Simulation summary

We ran SOGGA on RuRh₂Pt (space group #119) and found that its density of states within about 0.4 eV of the Fermi level is 1.256 states/eV per atom.

When the (010) BaAs₃ surface (space group #14) (t_film = 11.7 Å) is calculated with rev-vdW-DF2 (remark: doubtful: it includes the strain energy of another functional's geometry), the surface energy is 0.57 J/m².

When Ho on β-Ga₂O₃(001) is calculated with r2SCAN with HSE06 band edges (remark: this method failed its lab check; 4f levels left out), the electron barrier is -0.03 eV and the hole barrier is 4.21 eV.

When a Sc vacancy in BaAgScSe₃ (space group #11) (in the growth limit that most favours this defect) is calculated with r2SCAN+rVV10 with HSE06 band edges, the formation energy with Fermi level at valence band top (charge +1) is 2.09 eV, the formation energy with Fermi level at valence band top (charge -2) is 2.44 eV and the formation energy with Fermi level at valence band top (charge -3) is 3.26 eV.

When double-layer MgAl₂Se₄ is calculated with r2SCAN+rVV10, the normal stiffness is 38.8 GPa/nm, the shear stiffness is 10.0 GPa/nm and the gap between the layers' outermost nuclei is 3.353 Å.

When the (20-1) Cu₂Ga₂SeS₃ surface (space group #5) (outermost layer Cu, subsurface S, from the bulk band edges) is calculated with HSE, the surface electron affinity is 3.85 eV.

We ran r2SCAN+rVV10 on Bi/Yb site exchange in YbBi₂ (space group #63) (charge: 0) and found that its energy to exchange two nearby atoms is 2.03 eV.

We ran r2SCAN+rVV10 on ZrTiMoCu (space group F-43m) and found that its density of states within about 0.4 eV of the Fermi level is 0.734 states/eV per atom.

When GaScB₂N₄ (space group #119) is calculated with vdW-DF3-opt1, the volume is 9.8 Å³ per atom.

When Si substituting for Ga in Hf2GaC (space group R3m) (1 in 7) is calculated with optB88-vdW (remark: doubtful: it includes the strain energy of another functional's geometry), the substitution energy is 0.03 eV.

We ran r²SCAN on ScZrNi2 (space group Amm2) and found that its electrons per atom (filled shells, Sc 3d) is 1.9, its band centre from the Fermi level (filled shells, Sc 3d) is -2.04 eV, its electrons per atom (filled shells, Zr 4d) is 3.2, its band centre from the Fermi level (filled shells, Zr 4d) is -2.29 eV, its electrons per atom (filled shells, Ni 3d) is 8.8 and its band centre from the Fermi level (filled shells, Ni 3d) is -2.21 eV.

When a free-standing 2D crystal of InGaSTe (space group #160) (N = 3 layers) is calculated with r2SCAN+D3(BJ), the cleavage energy is 0.32 J/m².

When Na₂AuSbCl₆ (space group #1) is calculated with r2SCAN+rVV10, the field gradient Vzz (Sb) is 6.02 ×10²¹ V/m², the field gradient's asymmetry (Sb) is 0.91, the quadrupole coupling size (Sb) is 79.1 MHz and the highest NQR line (Sb) is 21.2 MHz.

We ran r²SCAN on HoRh₂B₂C (space group #139) and found that its superconducting gap without 4f moments is 0.066 meV, its London penetration depth without 4f moments is 50 nm, its coherence length without 4f moments is 1200 nm, its Sommerfeld coefficient with phonon enhancement is 6.7 mJ/(K² mol of formula units), its states of both spins at Fermi level is 0.34 per eV per atom and its plasma energy is 4.7 eV.

When Ca₆Co₃RhO₁₂ (space group #2) is calculated with r2SCAN+U, the mean electron effective mass is 4.70 electron masses.

We ran r²SCAN on HfV₂WN₄ (space group #25) and found that its density of states within about 0.2 eV of the Fermi level is 0.315 states/eV per atom.

When a H interstitial defect in BaAlNbO₅ (space group #15) is calculated with HSE, the transition level above valence band (+1/0) is 4.01 eV, the transition level below conduction band (+1/0) is 0.47 eV, the transition level above valence band (0/-1) is 4.31 eV and the transition level below conduction band (0/-1) is 0.17 eV.

When the (10-1) tavorite-type iron fluorosulfate surface (space group #15) (outermost layer O, subsurface FeSO₂F, from the bulk band edges) is calculated with r2SCAN+U, the surface ionization energy is 8.93 eV.

When SrYb(OH)₂Cl₂ (space group #156) is calculated with r²SCAN, the volume is 17.1 Å³ per atom.

When Hf₄Co₂Al₅ (space group #10) is calculated with r²SCAN, the field gradient Vzz (Co) is 8.00 ×10²¹ V/m², the field gradient's asymmetry (Co) is 0.37, the quadrupole coupling size (Co) is 81.2 MHz and the highest NQR line (Co) is 17.2 MHz.

We ran r²SCAN on thorium oxyselenide (ThOSe) (space group #129) and found that its shear modulus is 63.8 GPa, its Young's modulus is 163 GPa, its Poisson ratio is 0.28, its density is 9.42 g/cm³, its hydrostatic bulk modulus is 122 GPa and its universal anisotropy index is 0.38. In the lab, it shows a density of 9.49 g/cm³ (PbFCl type, X-ray density, X-ray diffraction).

We ran Eliashberg theory (on r2SCAN's linear response, with PBEsol's spin-orbit correction) on InSb-IV (space group Cmcm) and found that its coherence length without defects in r2SCAN, with any correction for spin-orbit coupling is 180 nm, its product of λ and the phonons' mean square energy in r2SCAN, with any correction for spin-orbit coupling is 75 meV² and its logarithmic mean energy of the phonons that couple in r2SCAN, with any correction for spin-orbit coupling is 6.9 meV.

When ordered GeSe₀.₇₅S₀.₂₅ (space group #31) is calculated with r2SCAN+SOC (remark: The undoped crystal's own electrons and holes change the coefficient by 10 μV/K or more up to 10¹⁸ per cm³ at 900 K, and the second set's often at heavier doping and lower temperature too. Those values hang on the gap, and on giving electrons and holes the same relaxation time. r2SCAN usually makes a gap too narrow. HSE06 gives these bands a gap of 1.11 eV), the undoped Seebeck coefficient (a, 600 K) is 325 μV/K, the undoped Seebeck coefficient (a, 900 K) is 227 μV/K, the undoped Seebeck coefficient (b, 600 K) is 204 μV/K, the undoped Seebeck coefficient (b, 900 K) is 22 μV/K, the undoped Seebeck coefficient (c, 600 K) is -658 μV/K and the undoped Seebeck coefficient (c, 900 K) is -397 μV/K.

When BaCuIn (space group Pnma) is calculated with r²SCAN, the unscreened plasma energy of free electrons is 1.94 eV, the least unscreened plasma energy over polarisations is 1.88 eV, the lowest plasmon is 10.25 eV, the plasmonic quality −ε1/ε2 at 633 nm is 0.11, the sunlight absorbed by an opaque piece is 42 % and the daylight through a 10 nm film is 25 %.